Ba₄PtSi₃ [Pmm2] by DFT (r2SCAN) => shear modulus G 14.7 GPa, Young's modulus of elasticity 38.5 GPa, Poisson coefficient 0.31, theoretical density 5.43 g/cm³, bulk modulus of elasticity 32.6 GPa, elastic anisotropy index Aᵁ 0.58
TmCo₄B [P6/mmm] by DFT (r2SCAN) => shear modulus G 79.7 GPa, Young's modulus of elasticity 208 GPa, Poisson coefficient 0.30, theoretical density 9.56 g/cm³, bulk modulus of elasticity 174 GPa, elastic anisotropy index Aᵁ 0.08